When trigonal CuRh2Y3 (P-3m1) is calculated with r2SCAN meta-GGA, the unit cell volume is 242.4 Å³ and the number of atoms in the cell is 12.